{"compound": "IrPtGeSi", "space_group": "Pm", "method": "GGA-PBE", "volume of the conventional unit cell [Å³]": 125.2, "number of atoms in the cell": 8}
{"compound": "MnCd2TeO6", "space_group": "P21/c", "method": "HSE", "unit cell volume (Z = 2) [Å³]": 239.0}
{"compound": "Ga3Al2P5", "space_group": "R3m", "method": "PET-OMat-S (machine-learned potential)", "cell volume V (hexagonal axes) [Å³]": 626.2, "number of formula units Z": 3}
{"compound": "zinc blende aluminum phosphide", "method": "rSCAN", "unit-cell volume (8 atoms) [Å³]": 163.9}
{"compound": "cubic potassium germanium iodide", "method": "GGA-PBEsol", "unit cell volume (5 atoms) [Å³]": 198.7}
{"compound": "VHfC", "space_group": "Pmn21", "method": "HSE03", "cell volume V [Å³]": 80.07, "number of atoms in the cell": 6, "volume per atom [Å³]": 13.35}
{"compound": "Ca3(BH4)3(BO3) (calcium borohydride borate)", "space_group": "Cmc21", "method": "r²SCAN", "unit cell volume [Å³]": 839.5, "number of formula units Z": 4, "volume per atom [Å³]": 9.540}
{"compound": "GeSi3C3Sn", "space_group": "R3m", "method": "vdW-DF-cx", "unit cell volume (hexagonal axes) [Å³]": 342.5, "number of formula units Z": 3}
{"compound": "Ag4Si", "space_group": "P-421c", "method": "SCC-DFTB (tight binding)", "volume of the conventional unit cell [Å³]": 191.7, "number of formula units Z": 2, "volume per atom [Å³]": 19.17}
{"compound": "Be6SiC4", "space_group": "P-42m", "method": "r²SCAN", "unit cell volume [Å³]": 82.50, "number of atoms in the cell": 11}
{"compound": "Be2ZnTe3", "space_group": "I-4m2", "method": "r²SCAN+rVV10", "unit cell volume (12 atoms) [Å³]": 290.9, "volume per atom [Å³]": 24.24}
{"compound": "LiReO4 (lithium perrhenate)", "space_group": "I-4", "method": "optB86b-vdW", "unit-cell volume [Å³]": 246.1, "number of formula units Z": 2}
{"compound": "Cu6Se", "space_group": "R-3m", "method": "r²SCAN", "unit cell volume (hexagonal axes) [Å³]": 274.8, "number of atoms in the cell": 21}
{"compound": "Ga4Al3As7", "space_group": "R3", "method": "GGA-PBEsol", "cell volume V (hexagonal axes) [Å³]": 958.1, "number of formula units Z": 3}
{"compound": "GaCu4Y", "space_group": "Cmmm", "method": "r²SCAN+SOC", "volume of the unit cell (12 atoms) [Å³]": 179.8, "volume per atom [Å³]": 14.98}
{"compound": "Ba3SrPt2I2", "space_group": "Pm", "method": "PET-MAD-S 1.6 (machine-learned potential)", "cell volume [Å³]": 285.7, "number of atoms in the cell": 8, "volume per atom [Å³]": 35.72}
{"compound": "Mo2VNb", "space_group": "Fm-3m", "method": "GGA-PBEsol", "unit cell volume (Z = 4) [Å³]": 242.7}
{"compound": "La2RuSi", "space_group": "R3m", "method": "r²SCAN+rVV10", "unit cell volume (hexagonal axes) [Å³]": 348.0, "number of atoms in the cell": 12}
{"compound": "Zn3MgSe4", "space_group": "Cm", "method": "PET-OMat-S (machine-learned potential)", "cell volume V [Å³]": 391.4, "number of formula units Z": 2}
{"compound": "tetragonal zinc phosphide", "method": "GGA-PBEsol", "unit cell volume (40 atoms) [Å³]": 715.9}
{"compound": "fcc iron", "space_group": "Fm-3m", "method": "GGA-PBEsol", "remark": "not the ground state; doubtful", "unit cell volume [Å³]": 39.43, "number of atoms in the cell": 4}
{"compound": "TaLiSe3", "space_group": "R3c", "method": "r²SCAN", "cell volume V (hexagonal axes) [Å³]": 663.8, "number of atoms in the cell": 30}
{"compound": "Sr24Hf3VO32", "space_group": "P4/mmm", "method": "HSEsol", "volume of the unit cell (Z = 1) [Å³]": 999.0, "volume per atom [Å³]": 16.65}
{"compound": "Sn2Ta4C3Ge3", "space_group": "P3m1", "method": "DFT-LDA", "volume of the unit cell [Å³]": 211.0, "number of atoms in the cell": 12}